Calculated properties

Task: estimate the PBE result for EuSiN2 (P21/c).
Answer: calculated minimum vertical gap between the valence and conduction bands 0.25 eV